Simulation summary

* C<sub>20</sub>H<sub>26</sub>N<sub>4</sub>NiO<sub>8</sub> (space group P-1, #2): r2SCAN+rVV10 E above hull 228 meV/atom, cohesive energy 4.74 eV per atom, crystal density 1.64 g/cm3